DFT results

SrRh₂B₂N [I4/mmm, #139] by DFT (r2SCAN) -> D(E_F) 0.24 per eV per atom
Sn₂PSe [R-3m, #166] by DFT (r2SCAN) -> D(E_F) 0.45 per eV per atom
Ca₂MgAu₄Si₃ [P-4m2, #115] by DFT (r2SCAN) -> D(E_F) 0.39 per eV per atom
MgPd₂Al₂ [P4/mbm, #127] by DFT (r2SCAN) -> D(E_F) 0.23 per eV per atom
Fe₃Co₂ [R-3m, #166] by DFT (r2SCAN) -> D(E_F) 0.42 per eV per atom
Nb₆FeIn [Pm-3, #200] by DFT (r2SCAN) -> D(E_F) 0.86 per eV per atom
SrPb₂OsO₆ [P2₁/c, #14] by DFT (r2SCAN) -> D(E_F) 0.23 per eV per atom
SrPd₃B [Pm-3m, #221] by DFT (r2SCAN) -> D(E_F) 0.77 per eV per atom
Ag₂SeS [Cm, #8] by DFT (r2SCAN) -> D(E_F) 0.30 per eV per atom
Sr₂Pd₃Bi₃ [Immm, #71] by r2SCAN+rVV10 -> D(E_F) 0.30 per eV per atom
CaMnNb₂N₄ [Cmcm, #63] by DFT (r2SCAN) -> D(E_F) 0.061 per eV per atom
tetragonal PdO by DFT (r2SCAN) -> D(E_F) 0.19 per eV per atom
NbRhGe [P-6m2] by DFT (r2SCAN) -> D(E_F) 0.28 per eV per atom
YSc₄O [Cmcm, #63] by DFT (r2SCAN) -> D(E_F) 0.89 per eV per atom
AlB2-type ThAl₂ by DFT (r2SCAN) -> D(E_F) 0.15 per eV per atom
Y₆Ag₂Al [Immm, #71] by DFT (r2SCAN) -> D(E_F) 0.88 per eV per atom
SrPd₂InGa₂ [P-3m1, #164] by DFT (r2SCAN) -> D(E_F) 0.28 per eV per atom
Hf4AuC2N [R-3m] by DFT (r2SCAN) -> D(E_F) 0.38 per eV per atom
La₂PtAg [P2₁/m, #11] by DFT (r2SCAN) -> D(E_F) 0.88 per eV per atom
FeCu₆Zn₁₂ [R-3, #148] by DFT (r2SCAN) -> D(E_F) 0.27 per eV per atom
GdIr2B2 [Fddd] by DFT (r2SCAN) -> D(E_F) 0.44 per eV per atom
HfCoGa₅ [P4/mmm, #123] by DFT (r2SCAN) -> D(E_F) 0.32 per eV per atom
HfTi₂Si₂ [P4/mbm, #127] by DFT (r2SCAN) -> D(E_F) 0.73 per eV per atom
Y₆Ir₂Ge [Immm, #71] by DFT (r2SCAN) -> D(E_F) 0.52 per eV per atom